Task: estimate the PET-MAD-S 1.6 (machine-learned potential) result for Al₄Sb₃As in R3m, no. 160.
Answer: lowest optical phonon at the zone centre (negative if imaginary) 43.60 cm⁻¹, mean lattice thermal conductivity at 300 K 30.71 W/(m K), lattice thermal conductivity across the c axis at 300 K 33.97 W/(m K) and mean lattice thermal conductivity at 300 K with a single isotope of each element 31.29 W/(m K)

Task: estimate the PBEsol+D3 result for tetragonal rutile tin dioxide ((001)-plane biaxial strain: -3%).
Answer: lowest optical phonon at the zone centre (negative if imaginary) -62.46 cm⁻¹

Q: What does DFT-PBEsol give for NbAlC₂ in P6̄m2, no. 187?
A: The lowest optical phonon at the zone centre (negative if imaginary) is 236.1 cm⁻¹.

Q: What does DFT-PBEsol give for ZnBeSe₂ in R3m, no. 160 ((0001)-plane biaxial strain: +0.5%)?
A: The lowest optical phonon at the zone centre (negative if imaginary) is 72.57 cm⁻¹, the mean lattice thermal conductivity at 300 K is 22.10 W/(m K), the lattice thermal conductivity across the c axis at 300 K is 23.77 W/(m K), the lattice thermal conductivity along the c axis at 300 K is 18.77 W/(m K) and the mean lattice thermal conductivity at 300 K with a single isotope of each element is 24.32 W/(m K).